We ran PET-OMat-S (machine-learned potential) on the yttrium zinc aluminum silicide YZn2AlSi [#44] and found that its cell volume is 178.6 Å³ and its number of formula units Z is 2.

We ran MACE-MPA-0 (machine-learned potential) on InSb3Se6 [#11] and found that its unit cell volume is 611.3 Å³ and its number of formula units Z is 2.

When Ga5P4Sb [#44] is calculated with MACE-MPA-0 (machine-learned potential), the conventional cell volume is 447.8 Å³, the number of formula units Z is 2 and the volume per atom is 22.39 Å³.

When NbCo4Ag [F-43m] is calculated with PBEsol, the cell volume V (Z = 4) is 291.2 Å³ and the volume per atom is 12.13 Å³.

We ran HSE06 on HfSi5N8 [#62] and found that its unit cell volume is 620.5 Å³, its number of atoms in the cell is 56 and its volume per atom is 11.08 Å³.

When EuNH [#62] is calculated with r2SCAN, the conventional cell volume is 153.4 Å³ and the number of atoms in the cell is 12.

We ran PET-OMat-S (machine-learned potential) on the potassium iron arsenide KFe2As2 [#139] and found that its volume of the conventional unit cell (10 atoms) is 199.6 Å³ and its volume per atom is 19.96 Å³.

When RbScO2 [P63/mmc] is calculated with r2SCAN, the cell volume is 117.0 Å³ and the number of atoms in the cell is 8.

When V2IrB2 [Pnnm] is calculated with PBEsol, the unit cell volume (Z = 4) is 199.8 Å³ and the volume per atom is 9.990 Å³.

When K3Ag2AuF6 [C2/m] is calculated with PET-MAD-S 1.6 (machine-learned potential), the volume of the unit cell (Z = 2) is 513.4 Å³.

We ran MACE-MPA-0 (machine-learned potential) on HfW2TiSi8 [Amm2] (remark: doubtful: it relaxed to a cell whose proportions differ from the given one's by over 8%) and found that its cell volume (24 atoms) is 347.0 Å³.

When β-quartz SiO2 is calculated with PBE+D3(BJ), the conventional cell volume (Z = 3) is 123.7 Å³ and the volume per atom is 13.75 Å³.

We ran PET-OMAD-S (machine-learned potential) on orthorhombic CaBr2 and found that its conventional cell volume is 191.6 Å³ and its number of atoms in the cell is 6.

When K2NaRuCl6 [C2/m] is calculated with r²SCAN+rVV10, the volume of the unit cell (Z = 2) is 493.2 Å³.

We ran PBEsol on GaAlNSb [Pmm2] and found that its volume of the unit cell is 72.90 Å³ and its number of atoms in the cell is 4.

We ran HSE03 on the Hf-Mn-Cu compound HfMn2Cu3 [#123] (remark: doubtful: it relaxed to a cell whose proportions differ from the given one's by over 8%) and found that its cell volume V (Z = 1) is 92.61 Å³.

We ran HSE06 on the copper iron chloride Cu2FeCl4 [#121] and found that its unit cell volume is 330.3 Å³ and its number of formula units Z is 2.

We ran r²SCAN+U on the francium rubidium manganese oxide Fr2RbMnO4 [#11] and found that its unit cell volume (16 atoms) is 372.5 Å³.

When tavorite-type Fe(SO4)(OH) [C2/c] is calculated with r2SCAN, the cell volume (32 atoms) is 340.2 Å³ and the volume per atom is 10.63 Å³.

When Tl3MnSe4 [I-43m] is calculated with r²SCAN+rVV10, the conventional cell volume is 449.0 Å³, the number of formula units Z is 2 and the volume per atom is 28.06 Å³.

We ran r²SCAN+rVV10 on Hf2TeO6 [#14] and found that its volume of the conventional unit cell is 441.7 Å³ and its number of atoms in the cell is 36.

When the scandium niobium oxide ScNbO4 [#115] is calculated with PBE, the cell volume (Z = 1) is 65.20 Å³ and the volume per atom is 10.87 Å³.

We ran r²SCAN+D4 on ZnGeCl4 [#14] and found that its unit cell volume is 631.0 Å³ and its number of atoms in the cell is 24.

When GaInPSb [#6] is calculated with PBEsol, the cell volume V is 214.4 Å³ and the number of formula units Z is 2.